Computed values

Crystal & Space group & Theory & Calculated lowest direct bandgap [eV] & Calculated electronic band gap E$_{g}$ with SOC included [eV] \\
\hline
K$_{2}$LaP$_{2}$S$_{7}$ & P2$_{1}$/c & HSE06 & 3.38 & 3.38 \\